We ran HSE06 on Sr3CaPa2P6 (space group C2/m) and found that its calculated min. direct gap is 1.62 eV, its bandgap calculated with spin–orbit coupling (SOC) is 1.45 eV and its calculated smallest direct gap including spin–orbit coupling (SOC) is 1.59 eV.
When Rb2Cr2NpS6 (space group C2/m) is calculated with r2SCAN, the electron DOS mass mde is 3.1 m₀, the conduction band effective density of states Nc at room temperature is 1.4e+20 cm^-3, the energy offset of the next same-spin conduction band is 0.38 eV, the hole effective mass is 9.1 m₀, the density of states effective mass of holes is 10 m₀ and the Nv at room temperature is 8.1e+20 cm^-3.
We ran r2SCAN on suolunite (Ca2Si2O5(OH)2·H2O) (space group Fdd2) and found that its C11 is 107 GPa, its C12 is 22.0 GPa, its C13 is 35.9 GPa, its C22 is 125 GPa, its C23 is 58.9 GPa and its C33 is 130 GPa.
When MgCr2Sb2(PO4)4 (space group P-1) is calculated with r²SCAN+U, the C45 is 5.6 GPa, the C46 is -5.4 GPa and the C56 is -4.8 GPa.
When Ba2LaTaO6 (space group P21/c) (under +6.75% shear between [001] and [010]) is calculated with r2SCAN (remark: doubtful), the hole conductivity effective mass (directional harmonic mean) is 2.030 m₀.
When the cubic PtP2(100)/cubic SrTiO3(110) interface, lattice match 3 is calculated with r²SCAN+rVV10 with HSE06 band edges, the valence-band offset (PtP2 minus SrTiO3) is 2.47 eV and the conduction-band offset (PtP2 minus SrTiO3) is 0.888 eV.
When Mg5Au6Ga (space group Immm) is calculated with r2SCAN, the intensity reflection coefficient at 450 nm is 85 %, the intensity reflection coefficient at 550 nm is 86 %, the intensity reflection coefficient at 633 nm is 85 % and the intensity reflection coefficient at 650 nm is 84 %.
When Cs2NpI5Br (space group I4mm) is calculated with r²SCAN+rVV10, the hull distance is 4 meV/atom, the cohesive energy (E_coh) is 3.27 eV/atom, the ρ is 5.07 g/cm^3 and the SOC-corrected formation energy is -1.563 eV/atom.